Calculated properties

compound & space group & system & method & result \\
\hline
monoclinic germanium tetrachloride & P21/c & - & r²SCAN+rVV10 & density of states effective mass for electrons 1.3 m0; effective density of states at the conduction band edge at room temperature 3.6e+19 cm⁻³; CB1–CB2 separation 0.15 eV; hole effective mass mp* 8.6 m0; m*_DOS,h 9.7 m0; effective density of states at the valence band edge at room temperature 7.6e+20 cm⁻³ \\
monoclinic Rb2N2F & C2/m & - & r²SCAN shifted to the HSE06 gap & refractive index n at 25° from [100] (λ = 589 nm) 0.80; index of refraction at 589 nm for light polarized perpendicular to the ab-plane 1.61; principal refractive index at 589 nm (25° from b) 3.64 \\
P-3m1 Ba3MgNb2O9(11-20) on P42/nmc HfO2(100) & - & - & r²SCAN+rVV10 & work of separation 1.72 J/m^2; d_min (film–substrate) 2.00 Å; interface dipole 0.432 eV \\
Co3MnO8 & P63mc & - & r²SCAN+U & bulk modulus 160 GPa \\
monoclinic KHBrI & Pm & - & LDA & lowest optical phonon frequency at Γ (imaginary shown as negative) 44.41 cm⁻¹; average electronic part of the relative permittivity 3.154; polarization-averaged long-wavelength refractive index 1.776 \\
cubic Li4BaCu3F12 & Im-3 & - & r²SCAN & E above hull 0.0 meV per atom; crystal binding energy relative to isolated atoms 4.27 eV/atom; density 4.54 g/cm^3 \\
Cu2MgSiSe4(110) deposited on HfS2(0001) & - & - & r²SCAN+rVV10 & work of separation 0.235 J/m^2; d_min (film–substrate) 2.63 Å; interface dipole -0.0950 eV \\
MgTe6O13 & R-3 & - & r²SCAN & theoretical minimum direct band gap with spin-orbit coupling 3.52 eV \\
InGa2Te3 & C2/m & sheet, 2 layers & HSE06+D3 & energy of cleavage 0.19 J/m^2 \\
orthorhombic SrSnOTe & Pbcm & - & r²SCAN+rVV10 shifted to the HSE06 gap & a-axis refractive index at 589 nm 3.07; b-axis refractive index at 589 nm 2.85; n (E ∥ c, λ = 589 nm) 2.69 \\
cubic indium(III) oxide & - & complex formed by a substitutional Al impurity at the In site and a substitutional Mo impurity at the In site & HSE06 & μ_spin(q = +3) 0 μB; μ_spin(q = +2) 1 μB; μ_spin(q = +1) 2 μB \\
hexagonal Dy2NiAs2 & P63/mmc & hole carriers & HSE06 & S at carrier concentration 1e+18 cm⁻³ and T = 900 K -25 μV K⁻¹; S at carrier concentration 1e+19 cm⁻³ and T = 900 K -25 μV K⁻¹; S at carrier concentration 1e+20 cm⁻³ and T = 900 K -23 μV K⁻¹; S at carrier concentration 1e+21 cm⁻³ and T = 900 K 1 μV K⁻¹ \\